First-principles data

We ran r2SCAN meta-GGA on Ga3Ta in I4/mmm, No. 139 and found that its mean energy of a set of vacancies is 0.04 eV.
When RuCo2Dy5 in I4/mcm, No. 140 is calculated with r2SCAN meta-GGA, the mean energy of a set of vacancies is 1.23 eV.